TiSiO₄ (Ima2) by MACE-MPA-0 (machine-learned potential) -> cell volume 554.7 Å³, number of atoms in the cell 24, volume per atom 23.11 Å³
HfSiSe (P4/nmm) by DFT-PBEsol -> cell volume V 105.2 Å³, number of formula units Z 2, volume per atom 17.54 Å³
La3Li3Bi3Sb (Cc) by DFT-PBEsol -> volume of the conventional unit cell 1011 Å³, number of atoms in the cell 40
Zn₃SeTe₂ (I-4m2) by DFT (LDA) -> cell volume V (12 atoms) 302.8 Å³, volume per atom 25.23 Å³
RbPbI₂Br (Pmmm) by DFT-PBEsol -> volume of the conventional unit cell 215.6 Å³, number of atoms in the cell 5
ScH2F (P4/mmm) by PET-MAD-S 1.6 (machine-learned potential) -> cell volume V 61.05 Å³, number of atoms in the cell 4
BaMgAg₂Ta₂O₈ (P-3) by SevenNet-0 (machine-learned potential) -> unit cell volume 214.9 Å³, number of atoms in the cell 14
rhombohedral BiAlO3 (R3c) by DFT-PBEsol -> cell volume V (hexagonal axes) 329.2 Å³, number of atoms in the cell 30, volume per atom 10.97 Å³